DFT results

Formula  Space group  Functional  Result
CoNi3Pt2  P3m1  HSEsol  unit cell volume (Z = 1) 75.17 Å³; volume per atom 12.53 Å³
CaAl₂TiO₆  I-42m  SevenNet-l3i5 (machine-learned potential)  unit cell volume (Z = 2) 194.9 Å³
TaWC₂  P-6m2  PET-OMat-S (machine-learned potential)  unit cell volume (Z = 1) 50.65 Å³
Ca₂Pd₃Sb  P6₃/mmc  PET-OMat-S (machine-learned potential)  unit cell volume (12 atoms) 247.5 Å³; volume per atom 20.63 Å³
ZrTeSe  P3m1  DFT-LDA  unit cell volume (Z = 1) 77.20 Å³; volume per atom 25.73 Å³
ordered Mg₀.₅Cd₀.₅S  R3m  r2SCAN meta-GGA  unit cell volume (hexagonal axes) 287.8 Å³; number of atoms in the cell 12
TiRuNi₃Si₃  Amm2  r2SCAN meta-GGA  unit cell volume 191.1 Å³; number of formula units Z 2; volume per atom 11.94 Å³
NbPt₂  I4/mmm  r2SCAN meta-GGA  unit cell volume (Z = 2) 97.41 Å³
Ag₂Se  P2₁2₁2₁  DFT (PBEsol)  unit cell volume 228.6 Å³; number of formula units Z 4
chalcopyrite AgGaS2  I-42d  r2SCAN+D3(BJ)-ATM  unit cell volume (Z = 4) 340.2 Å³
ordered In₀.₅Ga₀.₅P₀.₅As₀.₅  P3m1  GFN1-xTB (tight binding)  unit cell volume 97.57 Å³; number of atoms in the cell 4; volume per atom 24.39 Å³
C15H15ClN2O3  P-1  r2SCAN+rVV10  unit cell volume (Z = 2) 686.2 Å³